Computed values

CuMoTeO6 [P-421m]
functional: r2SCAN+U+rVV10
computed minimum vertical gap between the valence and conduction bands: 1.51 eV
computed E_gap with SO coupling: 1.45 eV

HoWO4Cl [C2/m]
functional: GW (G0W0@r2SCAN)
remark: 4f levels left out
computed minimum vertical gap between the valence and conduction bands: 6.44 eV
Z_VBM: 0.80
spectral weight of the quasiparticle peak at the CBM: 0.82
computed E_gap with SO coupling: 6.06 eV
computed direct band gap with SOC: 6.39 eV

Y4Si3S12 [R3c]
functional: hybrid DFT (HSE06)
computed minimum vertical gap between the valence and conduction bands: 3.06 eV
computed E_gap with SO coupling: 3.05 eV
measured: band gap = 2.5 eV (trigonal)

IrBr3 [C2/m]
functional: r2SCAN+rVV10
computed minimum vertical gap between the valence and conduction bands: 1.83 eV
computed E_gap with SO coupling: 1.69 eV